At the G0W0 from r²SCAN (with r²SCAN's spin-orbit coupling added) level, orthorhombic Cs$_2$As$_3$ (Fmmm) shows a minimum vertical band gap from one-shot GW with spin-orbit coupling of 1.57 eV and a theoretical energy difference between the lowest direct and fundamental quasiparticle gaps (G₀W₀ including spin–orbit coupling) of 0.02 eV.